First-principles data

Compound	Space group	Case	Theory	Remark	Result	lab value
NaGd4S5	I4/m	-	r2SCAN	-	bulk modulus B_0 80 GPa	-
MnAl3	I4/mmm	-	r2SCAN	-	maximum integrated spin magnetization within an atomic sphere 2.91 μ_B	-
Ag2Zn2TeO6(010) surface	C2/m	9.2 Å film	LDA	doubtful: it includes the strain energy of another functional's geometry	surface energy σ 0.79 J m-2	-
C15H9NO4S	P-1	-	r2SCAN+rVV10	-	hull distance 210 meV/atom; E_coh per atom 5.45 eV per atom; ρ 1.62 g/cm³	-
BaZn12	I4/mmm	-	r2SCAN	-	resistivity × MFP, worst axis 21.0 ×10⁻¹⁶ Ω m²	-
Ti3Al (trititanium aluminide)	P6_3/mmc	-	Meep, on r2SCAN	-	wire-grid PER at 193 nm 20.0 dB; optical transmission through the wire-grid polarizer (WGP) at 193 nm 28 %	-
MgSO4	Cmcm	at 5 GPa	HSE06+BSE	-	binding energy E_b of the lowest-energy direct exciton 1.227 eV; n_BSE(589 nm) 1.671	MgSO4 (orthorhombic, Cmcm) at ambient pressure: refractive index 1.56 (at 589 nm, single value)
PtZn4(001) surface	Cm	-	r2SCAN	-	surface energy σ 1.19 J m-2	-
SrInGaSe4	I222	-	MACE-MPA-0 (machine-learned potential)	-	G_VRH 15.70 GPa; E_VRH 39.62 GPa; maximum phonon frequency at Γ (simulation cell) 247.6 cm⁻¹; ν (Hill average) 0.262; v_L (polycrystal) 3.191 km/s; polycrystalline transverse sound velocity 1.812 km/s	-
Ni3Si4	C2/m	-	r2SCAN	-	Ni–Si nearest-neighbor distance 2.28 angstrom	-
FePd6Au	Fm-3m	-	r2SCAN	-	magnetic moment per atom 0.67 μB/atom	-
Ta3Nb2Au(110) surface	P4/mmm	9.4 Å film	HSE06	-	D(E) averaged from about 0.2 eV below to about 0.2 eV above E_F 0.886 states/eV per atom	-
AlO(NO3)	Pnma	-	r2SCAN	-	mean atomic volume 12.7 Å3/atom	-
K2LiRhH6	P-3m1	-	r2SCAN	-	hull distance 0.0 meV/atom; E_coh per atom 2.75 eV per atom; ρ 2.33 g/cm³	-
Sc4CoNi2Au	R-3m	-	r2SCAN	-	resistivity × MFP, worst axis 48.6 ×10⁻¹⁶ Ω m²	-
zincblende beryllium sulfide	-	at 600 K	r2SCAN	-	third-order force as a percentage of the second-order force for classical thermal displacements 21; percent of heat-carrying phonon scattering due to four-phonon processes 12; percentage contribution of tunneling to thermal conductivity 1	-